First-principles data

When LaIr2SnGe [P4/nmm] is calculated with DFT (r2SCAN), the DOS at EF with SOC is 0.61 per eV per atom.
We ran SCAN on Al11Ti5 [P4mm] (+3.6% [110] uniaxial strain, lateral dimensions fixed) and found that its DOS near EF (about ±0.4 eV) is 0.455 states/eV per atom.
When Ho on Ag's site in AgNO3 [R3c] (in equilibrium with the phases into which the crystal would decompose) is calculated with r2SCAN with HSE06 band edges (remark: further charges may be stable), the defect formation energy of the +2 charge state for EF at the valence band edge is -0.73 eV, the defect formation energy of the +1 charge state for EF at the valence band edge is 1.10 eV and the defect formation energy of the 0 charge state for EF at the valence band edge is 4.61 eV.
When holes in the valence band of C2H6Ag2N12 [C2/c] is calculated with r2SCAN+SOC (remark: The undoped crystal's own electrons and holes change the coefficient by 10 μV/K or more up to 10¹⁸ per cm³ at 600 K and up to 10¹⁹ at 900 K, and the second set's often at heavier doping and lower temperature too. Those values hang on the gap, and on giving electrons and holes the same relaxation time. r2SCAN usually makes a gap too narrow. HSE06 gives these bands a gap of 1.70 eV), the thermoelectric power at 600 K and a carrier density of 1e+18 cm⁻³ is 621 μV/K, the thermoelectric power at 600 K and a carrier density of 1e+19 cm⁻³ is 446 μV/K, the thermoelectric power at 600 K and a carrier density of 1e+20 cm⁻³ is 252 μV/K and the thermoelectric power at 600 K and a carrier density of 1e+21 cm⁻³ is 94 μV/K.
When In3N2P [P31m] is calculated with DFT-PBEsol, the lowest Γ-point phonon frequency excluding acoustic modes (imaginary reported as negative) is 65.24 1/cm.
When Tl4InBr7 [C2/m] is calculated with r2SCAN+rVV10, the electric field gradient Vzz at In is 13.0 ×10²¹ V/m², the (Vxx − Vyy)/Vzz at the In site is 0.21, the absolute value of eQV_zz/h at the indium nucleus is 244 MHz and the highest In NQR frequency is 40.4 MHz.
We ran hybrid DFT (HSE06) on C on N's site next to interstitial H in h-BN [P63/mmc] (remark: shallow levels aren't counted) and found that its highest stable charge state is 0 e.
We ran r2SCAN with HSE06 band edges on NiSi2 on Si(111), with segregated Ir (remark: this method failed its lab check) and found that its n-type SBH is 0.70 eV and its p-type SBH is 0.42 eV.
We ran DFT (r2SCAN) on kagome Sn2Fe3 [R-3m] and found that its E_f is 0.07 eV atom⁻¹.
When amorphous Ge7S50Sb31Se12 is calculated with r2SCAN+rVV10 (remark: a learned potential made the glass), the density is 3.99 g cm⁻³.
We ran DFT (r2SCAN) on MgTiTeO6 [P-31c] and found that its frequency of the most intense IR-active phonon is 322 1/cm, its intensity of the strongest infrared line is 3093 km/mol, its combined IR intensity of all vibrational modes is 8659 km/mol and its wavenumber of the highest-lying longitudinal polar phonon is 760 1/cm.
We ran r2SCAN and HSE06 on MnCr2Se2S2 [F-43m] and found that its ε(0) is 10.7.
When GaCuNiLa [R3m] (-1.5% axial strain in the [1-100] direction) is calculated with DFT-PBEsol (remark: without LO-TO splitting), the highest optical phonon frequency at Γ is 248 1/cm.
When lead(II) oxide [Pnma] (T = 300 K) is calculated with r2SCAN+rVV10, the median free path ℓ of the phonons that carry heat is 9.6 nm, the median group speed of heat-conducting phonon modes is 1.8 km/s and the median lifetime of heat-carrying phonons is 6.0 ps.
We ran DFT (r2SCAN) on CdCuLa2As2O2 [P-4m2] and found that its R(450 nm) is 31 %, its R(550 nm) is 24 %, its R(633 nm) is 20 % and its R(650 nm) is 20 %.
When K3Y2BiS6 [C2/m] is calculated with r2SCAN+rVV10, the electric field gradient Vzz at Y is 1.86 ×10²¹ V/m², the (Vxx − Vyy)/Vzz at the Y site is 0.00, the electric field gradient Vzz at Bi is -4.65 ×10²¹ V/m², the (Vxx − Vyy)/Vzz at the Bi site is 0.01, the absolute value of eQV_zz/h at the bismuth nucleus is 47.4 MHz and the highest Bi NQR frequency is 7.90 MHz.